{"formula": "Ag2In", "sg": "Cmcm", "xc": "r2SCAN", "unit-cell volume [Å³]": 227.3, "number of formula units Z": 4, "volume per atom [Å³]": 18.94}
{"formula": "Sc₂PtAg", "sg": "P4/mmm", "xc": "MACE-MPA-0 (machine-learned potential)", "unit-cell volume [Å³]": 76.31, "number of atoms in the cell": 4, "volume per atom [Å³]": 19.08}
{"formula": "Fe₃GaPb₂", "sg": "P6/mmm", "xc": "MACE-MPA-0 (machine-learned potential)", "unit-cell volume [Å³]": 113.2, "number of formula units Z": 1}
{"formula": "Zr₂SnPtS₈", "sg": "C2/m", "xc": "optB88-vdW", "unit-cell volume (24 atoms) [Å³]": 529.8}